Calculated properties

Ca₂SnZn₆ in #164 by DFT (r2SCAN) -> real part of the relative permittivity at 633 nm -19, ε″(633 nm) 21